| formula | symmetry | theory | colour CIELAB (L*) | colour CIELAB (a*) | colour CIELAB (b*) | colour CIELAB (C*) |
|---|---|---|---|---|---|---|
| intermetallic Sc₂ZrSn | P4/mmm | r²SCAN | 73 | -3 | -4 | 5 |
| La₄SiBiTe₂ | P2/m | r²SCAN+rVV10 | 64 | -2 | -2 | 3 |
| praseodymium bismuth nitride (Pr₂BiN) | P4/nmm | r²SCAN+rVV10 | 68 | -1 | 0.00 | 1 |
| scandium zirconium nitride (Sc₃ZrN₄) | Cmmm | r²SCAN | 38 | -7 | -29 | 29 |
| ordered Y₂AsTe₀.₅Se₀.₅ | P2/m | r²SCAN+rVV10 | 54 | -4 | -10 | 11 |
| ScPtAs | P-62m | r²SCAN | 76 | -3 | 2 | 4 |
| intermetallic ScMg₂Cu | Cmcm | r²SCAN | 86 | -1 | 11 | 11 |
| intermetallic SrMgAl₂ | Cmcm | r²SCAN | 82 | 2 | -2 | 3 |
| Ni3Ti-type HfPd₃ | - | r²SCAN | 80 | -1 | -4 | 4 |
| Y2Cu3Ga | Fmmm | r²SCAN | 87 | -4 | 24 | 25 |
| intermetallic Ba₂Au₃ZnSn₄ | P4̄m2 | r²SCAN | 76 | 2 | -1 | 2 |
| thorium palladium germanide (ThPd₂Ge₂) | I4/mmm | r²SCAN | 76 | -5 | 12 | 13 |